{"formula": "MgZn3SeSTe2", "sg": "#8", "xc": "DFT-r2SCAN", "unit cell volume [Å³]": 409.6, "number of atoms in the cell": 16, "volume per atom [Å³]": 25.60}
{"formula": "ordered NiTe0.25S0.75", "sg": "#6", "xc": "r2SCAN+rVV10", "unit cell volume (8 atoms) [Å³]": 136.5}